Calculations on TlNpBr6 [#12] with r2SCAN+rVV10 yield an energy above hull of 61 meV/atom, a cohesive energy of 3.24 eV/atom, a density of 5.40 g/cm³ and a formation energy with spin-orbit coupling of -1.203 eV/atom.
Calculations on IrPdAl2 [#123] with DFT-r2SCAN yield a unscreened plasma energy of free electrons of 6.66 eV, a least unscreened plasma energy over polarisations of 5.29 eV, a lowest plasmon of 20.03 eV, a plasmonic quality −ε1/ε2 at 633 nm of 0.60, a sunlight absorbed by an opaque piece of 37 % and a daylight through a 10 nm film of 49 %.
With OFR2, we obtain for Co3AgPt2Sb6 [R-3] a theoretical band gap of 0.0 eV.
With DFT-r2SCAN, we obtain for Rb3Ac3PuO8 [#166] a site moments (Pu) of 3.59 μB.
With HSE06+D3, we obtain for silver tellurite (Ag2TeO3) [#14] a net magnetic moment of 0.0 μB per atom.
With DFT-r2SCAN, we obtain for the (112) facet of Ag3Sn [#139] (Ag3Sn-terminated, with Ag3Sn beneath) a tensile surface stress averaged over directions of 2.3 N/m.
With DFT-r2SCAN, we obtain for the (101) facet of Sc2RuIn [#123] (Sc-terminated, with Ru beneath) a work function of 3.2 eV.
With DFT (LDA), we obtain for cesium hexafluoroosmate(V) (CsOsF6) [#166] (+3.6% shear strain between [1-100] and [11-20]) a lowest optical phonon at the zone centre (negative if imaginary) of -52.81 cm⁻¹.
With DFT-r2SCAN, we obtain for RuAsTe [P21/c] (at 300 K) a frequency below which heat is carried (50%) of 73 cm-1 and a frequency below which heat is carried (90%) of 166 cm-1.
With DFT-r2SCAN, we obtain for MgCuAu14 [#123] an interband ε2 (3 eV) of 8.7 and an interband ε2 (5 eV) of 4.7.
Calculations on a substitutional N impurity at the Te site in AgCuInGaTe4 [#82] (in the growth that favours it most) with r2SCAN+rVV10 with HSE06 band edges yield a formation energy with Fermi level in mid gap of 2.52 eV.
With r2SCAN+rVV10, we obtain for Ba2Sr3As4 [P21/c] a shear modulus of 25.2 GPa, a Young's modulus of 62.7 GPa, a Poisson ratio of 0.24, a density of 4.94 g/cm³, a hydrostatic bulk modulus of 40.3 GPa and a universal anisotropy index of 0.27.
Calculations on Sc in place of Ti at the interface of C54-TiSi2(311) on Si(111) (0.43×10¹⁴ per cm²) with DFT-r2SCAN (remark: the contact is strongly strained; an idealized interface; this method failed its lab check) yield a segregation energy (from the interior of C54-TiSi2) of -0.62 eV.
Calculations on Cs2GdYO4 [#164] with DFT-r2SCAN yield an energy above hull of 2 meV/atom, a cohesive energy of 5.46 eV/atom and a density of 6.37 g/cm³.
With DFT-r2SCAN, we obtain for Lu3Ni8Al [#194] a states at the Fermi level per eV per atom of its element (Lu 5d) of 0.45, a states at the Fermi level per eV per atom of its element (Lu 4f) of 0.004, a states at the Fermi level per eV per atom of its element (Ni 3d) of 0.69 and a states at the Fermi level per eV per atom of its element (Al 3p) of 0.43.
With r2SCAN+rVV10, we obtain for C22H36N6NiO2S4 [#2] an electrons per atom (filled shells, N 2p) of 3.1, a band centre from the valence band top (filled shells, N 2p) of -5.97 eV, an electrons per atom (filled shells, H 1s) of 0.6, a band centre from the valence band top (filled shells, H 1s) of -6.32 eV, an electrons per atom (filled shells, Ni 3d) of 8.7 and a band centre from the valence band top (filled shells, Ni 3d) of -1.54 eV.
With DFT-r2SCAN, we obtain for CaMgAg4In2 [R-3m] a reflectance (450 nm) of 63 %, a reflectance (550 nm) of 72 %, a reflectance (633 nm) of 71 % and a reflectance (650 nm) of 70 %.
With DFT-r2SCAN, we obtain for Sc4BiSb2Se [#10] a nearest neighbours (Sc–Se) of 2.87 Å, a nearest neighbours (Sc–Sb) of 2.88 Å and a nearest neighbours (Sc–Bi) of 2.94 Å.
With r2SCAN+rVV10 with HSE06 band edges, we obtain for antisite Hg on the Mg sublattice in Mg2HgTe3 [#9] (site 4a at 0 0.08 0, in the growth that favours it most) (remark: further charges may be stable) a formation energy with Fermi level at valence band top (charge +2) of -0.08 eV and a formation energy with Fermi level at valence band top (charge 0) of -0.01 eV.
With PET-MAD-S 1.6 (machine-learned potential), we obtain for Mg5Ag6Al [#71] (remark: without LO-TO splitting) a highest zone-center phonon frequency of 256 cm⁻¹.
Calculations on ordered Zr2Sn0.5Si0.5 [#124] with DFT-r2SCAN yield a plasma frequency of 2.93 eV, a rms Fermi velocity of 3.88 ×10⁵ m/s, a resistivity times mean free path of 24.3 ×10⁻¹⁶ Ω m², a lowest plasma frequency of 2.40 eV, a highest plasma frequency of 3.77 eV and a resistivity times mean free path along best axis of 15.9 ×10⁻¹⁶ Ω m².
Calculations on CaInGa2 [#123] with DFT-r2SCAN yield a mean Bader charge (Ca) of 1.28 e, a mean Bader charge (In) of -0.25 e and a mean Bader charge (Ga) of -0.52 e.
With DFT-r2SCAN, we obtain for Sr2Au3Sn [Imm2] an interband ε2 (3 eV) of 4.8 and an interband ε2 (5 eV) of 5.5.
Calculations on Ni migration by the vacancy mechanism in CoNi2 [Immm] (path: the easiest) with r2SCAN on a learned potential's paths yield a migration barrier of 1.16 eV.
Calculations on TaO2(110) [P4_2/mnm] grown on TiN(100) [Fm-3m], lattice match 2 with r2SCAN+rVV10 yield a work of separation of 0.732 J/m², a shortest distance across of 2.09 Å and a contact potential of 0.850 eV.
Calculations on Zn3TaVO8 [#36] with DFT-HSE06 yield a mean distance from Ta to its 4 nearest neighbours of 1.853 Å.
With r2SCAN+rVV10, we obtain for Cs2LiAlAs2 [#72] a hole mass (along a) of 1.4 m_e and a hole mass (along c) of 1.8 m_e.
With DFT-r2SCAN, we obtain for Sn-119 Mossbauer data on PdIn6Sn2 [#38] an isomer shift against CaSnO3 or SnO2 (Sn) of 2.50 mm/s, a quadrupole splitting (Sn) of 0.45 mm/s, a field gradient Vzz (Sn) of -5.03 ×10²¹ V/m² and a field gradient's asymmetry (Sn) of 0.70.
With r2SCAN+rVV10, we obtain for C14H18ClNO3 [#2] a nearest neighbours (H–N) of 1.02 Å, a nearest neighbours (C–H) of 1.08 Å, a nearest neighbours (C–O) of 1.21 Å, a nearest neighbours (C–N) of 1.37 Å, a nearest neighbours (C–C) of 1.38 Å and a nearest neighbours (C–Cl) of 1.75 Å.
With DFT-r2SCAN, we obtain for Ca2Pd4Si3 [Cmce] a permittivity at 633 nm (ε1) of -6.2 and a permittivity at 633 nm (ε2) of 15.
With r2SCAN+U, we obtain for monazite-type plutonium(III) phosphate a largest spin moment within a sphere of 4.51 μB and a best other order less best altermagnet of -1.1 meV per magnetic atom.
With DFT-r2SCAN, we obtain for Zn7Ga2 [P-31m] a shear modulus of 11.7 GPa, a Young's modulus of 33.4 GPa, a Poisson ratio of 0.43, a density of 7.31 g/cm³, a hydrostatic bulk modulus of 76.5 GPa and a universal anisotropy index of 40.